Calculated properties

Formula  Symmetry  System  Functional  Remark  Result
TiAuB  Cmcm  -  hybrid DFT (HSE06)  -  lowest zone-center optical phonon frequency (negative if imaginary) 104.2 cm^-1
CdHg3Mg4S2Se6  Cm  -  DFT (r2SCAN)  -  formation energy from the elements -0.9 eV atom⁻¹
NdAu3Al7(10-11) surface  R-3c  top layer Al, then AuAl and Al and, on the other side, top layer Al, then AuAl and Nd  DFT (r2SCAN)  -  average surface formation energy 1.32 J m-2; mean direction-averaged surface stress (tensile positive) 0.2 N/m
PrBr3(10-11) covered by YPd3(100)  -  -  r2SCAN+rVV10  this method failed a lab check: work of separation  work of interfacial separation 0.80 J m-2
Co8Ni3  C2/m  -  r2SCAN + spin-orbit coupling  -  anisotropy constant K 0.40 MJ/m³; hardness parameter κ 0.43; theoretical limit of the magnetic energy product (BH)_max 510 kJ/m³; spin magnetisation 1.66 T
YFeSn3  Cmmm  -  DFT (r2SCAN)  -  atomic volume 24 A^3/atom
black P  Cmce  -  r2SCAN+rVV10  -  F_vib including zero-point energy at 50 K 54 meV per atom; F_vib including zero-point energy at 100 K 52 meV per atom; F_vib including zero-point energy at 200 K 41 meV per atom; F_vib including zero-point energy at 298 K 22 meV per atom; F_vib including zero-point energy at 600 K -76 meV per atom; F_vib including zero-point energy at 1000 K -262 meV per atom
Rh13Cu3  Amm2  -  DFT (r2SCAN)  -  formation energy from the elements 0.1 eV atom⁻¹
SrHfV2O8  C2/m  -  DFT (r2SCAN)  -  absolute value of eQV_zz/h at the hafnium nucleus 796 MHz; frequency of the uppermost Hf NQR line 152 MHz; zz component of the V electric-field-gradient tensor in its principal axis system 1.68 ×10²¹ V/m²; electric field gradient asymmetry η at the vanadium nucleus 0.54; absolute value of eQV_zz/h at the vanadium nucleus 2.11 MHz; frequency of the uppermost V NQR line 0.439 MHz
MgInTe2  R-3m  -  r2SCAN+rVV10  -  maximum ρλ over the transport axes 26.9 ×10⁻¹⁶ Ω m²
BaCu(SO4)2  P-1  -  DFT (r2SCAN)  -  K/μ 1.85; longitudinal acoustic velocity 4.77 km s⁻¹; shear sound velocity 2.67 km s⁻¹; average sound velocity 2.98 km s⁻¹; Debye temperature θ_D 379 K; minimum lattice thermal conductivity κ_min 1.0 W/m-K
NaTiSe2  R-3m  -  DFT (r2SCAN)  -  Drude plasma frequency 1.43 eV; Fermi-surface rms average of v_F 2.46 ×10⁵ m/s; resistivity–mean free path product (ρλ) 60.3 ×10⁻¹⁶ Ω m²; min. plasma freq. 0.04 eV; maximum plasma energy ħω_p 1.76 eV; figure of merit ρλ along the optimal transport axis 40.2 ×10⁻¹⁶ Ω m²
CaLaMnNbO6  Pc  -  r2SCAN+U shifted to the HSE06 gap  -  refractive index at 589 nm in a direction 17° from the a axis 2.06; b-axis refractive index at 589 nm 2.10; index of refraction at 589 nm for light polarized 56° from the c-axis 2.14
Sr2Pd6Ge  Fm-3m  -  DFT (r2SCAN)  -  mean net atomic charge of Sr from Bader analysis 1.36 e; mean net atomic charge of Pd from Bader analysis -0.50 e; mean net atomic charge of Ge from Bader analysis 0.27 e
ytterbium digermanate pyrochlore  -  at 300 K  DFT (r2SCAN)  -  median phonon MFP for thermal transport 54 nm; median group velocity of heat-carrying phonons 3.6 km s⁻¹; median relaxation time τ of the heat carriers 17 ps
lithium aluminum tetrafluoride (LiAlF4)  P21/c  -  DFT (r2SCAN)  -  r2SCAN gap without SOC 8.80 eV